According to PET-OMat-S (machine-learned potential), the cobalt indium germanide Co2InGe (Fm-3m) has a C11 of 198.5 GPa, a C12 of 103.8 GPa and a C44 of -6.32 GPa.
Measurements on NiFe2O4 (inverse spinel, Fd-3m) find a density of 5.33 g/cm³ (powder). At the r2SCAN+U level, the nickel iron oxide NiFe2O4 (I2_12_12_1) shows a density of 5.30 g/cc and an energy relative to the most stable decomposition products of 20 meV atom⁻¹.